Calculated properties

Task: estimate the GW (G0W0@r2SCAN) result for CsTbSiS4 (P212121) (remark: 4f levels left out).
Answer: theoretical band-gap energy 4.7 eV

Task: estimate the PBEsol result for 2H-LiNbS2 (P6_3/mmc, hexagonal) (remark: doubtful).
Answer: κph ∥ c at room temperature 3.335 W/m-K

Q: What does a learned potential, on a structure that the potential relaxed and DFT didn't give for Na6Li4Cr5F24 (I4_1/a, tetragonal)?
A: The volume after relaxation with a machine-learning interatomic potential instead of DFT is 11.14 Å^3/atom, the E_f (MLIP energy and geometry, not DFT-relaxed) is -3.029 eV atom⁻¹ and the energy relative to competing phases from a machine-learning potential, on a geometry optimized with the potential but not with DFT is 28 meV/atom.

Q: What does r2SCAN+D4 give for AlTeBr3Cl4 (R3, rhombohedral)?
A: The mass density is 2.60 g/cc.

Task: estimate the r²SCAN result for MgZn2Te3 (P3m1, trigonal) (remark: doubtful: it includes the strain energy of another functional's geometry).
Answer: E_form -0.7 eV atom⁻¹

Q: What does r²SCAN give for Li2Ba2MoO6 (R-3m)?
A: The E_form is -2.6 eV atom⁻¹.

Task: estimate the PBEsol result for GaAlAsN (Cm, monoclinic).
Answer: V/N 16 Å^3/atom

Task: estimate the LDA result for cubic titanium dihydride (-3% biaxial strain in the (001) plane).
Answer: D(E) averaged from about 0.2 eV below to about 0.2 eV above EF 0.374 states/eV per atom, Fermi-surface average of vF 2.503 10⁵ m/s, unscreened plasma energy averaged over polarisation directions 3.135 eV, in-plane Drude plasma frequency 3.266 eV, Drude plasma frequency for light polarized along c 2.856 eV and direction-averaged resistivity scaling figure of merit (ρ0λ) 15.17 10⁻¹⁶ Ω m²

Task: estimate the r²SCAN result for Na16WMo7O32 (P-43m, cubic).
Answer: net magnetization 0.0 μ_B/atom

Task: estimate the PET-OMAD result for HfTiC2 (R-3m, rhombohedral).
Answer: MLIP-predicted thermal pressure coefficient αK_T at room temperature 4.60 MPa/K

Task: estimate the LAK result for In3GaS4 (I-42m, tetragonal).
Answer: theoretical direct band gap 0.639 eV

Task: estimate the rev-vdW-DF2 result for Sr2Bi2ICl (P21/m).
Answer: E_form -1.4 eV atom⁻¹